Computed values

orthorhombic Nb2Ni4O9 (001) surface (Pbcn, No. 60), outermost layer a half-occupied layer of Ni, subsurface O by r2SCAN+U => empty surface states below conduction bottom 0.71 eV, tensile surface stress averaged over directions -1.8 N/m